Computed values

| Crystal | Space group | Functional | Calculated band gap [eV] |
|---|---|---|---|
| C$_{14}$H$_9$NOS | P2$_1$, #4 | r2SCAN+rVV10 | 2.69 |